Computed values

CoBO3 (space group R-3c, No. 167), Cl substitutional on O by DFT-HSE06 => donor level (+1/0) above Ev 2.27 eV, donor ionization energy (+1/0) 1.00 eV
TiS3 (space group P21/m), Br on S's site, site 2e at 0.74 0.25 0.45 by r2SCAN+rVV10 with HSE06 band edges (remark: further charges may be stable) => donor level (+1/0) above Ev 1.00 eV, donor ionization energy (+1/0) 0.08 eV
zinc metagermanate ilmenite, Al substitutional on Zn by r2SCAN with HSE06 band edges => donor level (+1/0) above Ev 4.40 eV, donor ionization energy (+1/0) 0.02 eV
Au2(Se2O5)(SeO3)2 (space group C2/c, No. 15), interstitial H atom by DFT-HSE06 (remark: further charges may be stable) => donor level (+1/0) above Ev 2.26 eV, donor ionization energy (+1/0) 0.72 eV, acceptor ionization energy (0/−1) 2.84 eV, acceptor level (0/−1) below Ec 0.14 eV
Ga4Sb3As (space group P-43m, No. 215), Mg substitutional on Ga by r2SCAN+rVV10 with HSE06 band edges => acceptor ionization energy (0/−1) 0.02 eV, acceptor level (0/−1) below Ec 0.45 eV
barium bismuth indium sulfide Ba2BiInS5 (space group Cmc2_1, No. 36), S-site vacancy, Wyckoff position 4a (0, 0.5, 0.91) by DFT-HSE06 (remark: further charges may be stable) => transition level (+2/0) above Ev 1.20 eV, transition level (+2/0) below Ec 1.07 eV
barium strontium oxide BaSr2O3 (space group P-3m1, No. 164), interstitial H atom by r2SCAN with HSE06 band edges (remark: further charges may be stable) => transition level (+1/−1) above Ev 3.15 eV, transition level (+1/−1) below Ec 1.01 eV
h-boron nitride, Fe substitutional on B by r2SCAN+rVV10 with HSE06 band edges => donor level (+1/0) above Ev 1.24 eV, donor ionization energy (+1/0) 4.28 eV, acceptor ionization energy (0/−1) 3.73 eV, acceptor level (0/−1) below Ec 1.78 eV, double acceptor level (−1/−2) above Ev 4.92 eV, double acceptor level (−1/−2) below Ec 0.60 eV
cadmium beryllium sulfide CdBeS2 (space group Pna2_1, No. 33), S antisite on the Cd site by DD-RSH-CAM => double acceptor level (−1/−2) above Ev 2.51 eV, double acceptor level (−1/−2) below Ec 1.64 eV
yttrium silver magnesium fluoride YAgMgF6 (space group P4_2nm, No. 102), F-site vacancy, Wyck. 4c, x/a = 0.17, y/b = 0.17, z/c = 0.51 by DD-RSH-CAM (remark: further charges may be stable) => transition level (+1/−1) above Ev 6.08 eV, transition level (+1/−1) below Ec 2.70 eV
Ag2HgSiS4 (space group Pmn21), F on S's site, site 2a at 0 0.39 0.87 by r2SCAN with HSE06 band edges => transition level (+1/−1) above Ev 1.03 eV, transition level (+1/−1) below Ec 0.62 eV
huntite CaMg3(CO3)4, La substitutional on Ca by r2SCAN with HSE06 band edges (remark: further charges may be stable) => transition level (+1/−1) above Ev 5.44 eV, transition level (+1/−1) below Ec 1.60 eV
potassium protactinium tin sulfide K3PaSn2S6 (space group C2/m, No. 12), N substitutional on S, on the 4i (0.26, 0, 0.71) site by r2SCAN+rVV10 with HSE06 band edges => acceptor ionization energy (0/−1) 0.02 eV, acceptor level (0/−1) below Ec 2.04 eV
BaAg2MgV2O8 (space group P-3, No. 147), vanadium-site vacancy by r2SCAN with HSE06 band edges => transition level (−3/−4) above Ev 2.95 eV, transition level (−3/−4) below Ec 1.48 eV, transition level (−4/−5) above Ev 4.00 eV, transition level (−4/−5) below Ec 0.43 eV
fergusonite lutetium orthoniobate, Nb self-interstitial by DFT-HSE06 => double donor level (+2/+1) above Ev 2.98 eV, double donor level (+2/+1) below Ec 2.24 eV, donor level (+1/0) above Ev 3.91 eV, donor ionization energy (+1/0) 1.31 eV, acceptor ionization energy (0/−1) 4.26 eV, acceptor level (0/−1) below Ec 0.97 eV
indium gallium antimonide InGa2Sb3 (space group Cc, No. 9), Ga self-interstitial by r2SCAN+rVV10 with HSE06 band edges (remark: further charges may be stable) => donor level (+1/0) above Ev 0.64 eV, donor ionization energy (+1/0) 0.00 eV